First-principles data

Formula	Space group	Case	observed	Method	Remark	Enthalpy of formation [eV per atom]
ordered Cd₀.₅Zn₀.₅Cl₂	P2₁/m, No. 11	-	-	r2SCAN+rVV10	-	-1.41
AsI₃	R-3, No. 148	-	formation enthalpy = -0.151 eV/atom (D0_5, trigonal, 298 K)	rev-vdW-DF2	-	-0.19
ordered CdSe₀.₅Te₀.₅	Amm2, No. 38	-	-	rSCAN	-	-0.49
Pd₂ZrSn	Fm-3m, No. 225	-	-	PBE	-	-0.73
LiAcGeO4	I-4	-	-	r2SCAN	-	-2.68
Ca(ClO₂)₂	C2/m, No. 12	-	Ca(ClO2)2 (phase not stated): formation enthalpy = -162.1 kcal/mol (298 K)	r2SCAN+rVV10	-	-0.92
MgSc3B2O4	R3m	-	-	PBE	-	-2.37
LiSbBr6	R-3	-	-	r2SCAN+rVV10	-	-0.74
LiSi₇S	P-3m1, No. 164	-	-	r2SCAN+rVV10	-	-0.30
Cr₃SiN	Cmcm, No. 63	-	-	r2SCAN	-	-0.40
CsHgSb	P63/mmc	-	-	r2SCAN+rVV10	-	-0.48
K₃InP₂	Ibam, No. 72	-	-	r2SCAN	-	-0.54
Ca₂MgH₄Te	P4/mmm, No. 123	-	-	r2SCAN	-	-0.73
SbAsP₂Se₆	P1, No. 1	NSP calculation	-	vdW-DF-cx	-	-0.08
NaLa₂FeO₆	R-3, No. 148	-	-	r2SCAN+U	-	-2.65
Li₂US₃	C2/m, No. 12	-	-	HSE06	-	-1.75
Sr₂IrH₅	P4/nmm, No. 129	-	-	PBE	-	-0.59
NiCuAl2	P4/mmm	-	-	revPBE	-	-0.46
scheelite-type BaMoO₄	-	-	formation enthalpy = -1548 kJ/mol, or -2.674 eV/atom	LAK	doubtful: it includes the strain energy of another functional's geometry	-2.89
NbO2F	Cmmm	-	-	r2SCAN	-	-2.98
Ru₂RhAg	P3m1, No. 156	-	-	r2SCAN	-	0.20
W₂B	I4/mcm, No. 140	-	formation enthalpy = -65.3 kJ/mol, or -0.226 eV/atom (tetragonal C16 CuAl2-type, 298 K)	r2SCAN	-	-0.27
TlAlSSe	P4/mmm	-	-	PET-OMat-S (machine-learned potential)	-	-0.24
KCaICl₂	Cmcm, No. 63	-	-	r2SCAN+rVV10	-	-2.32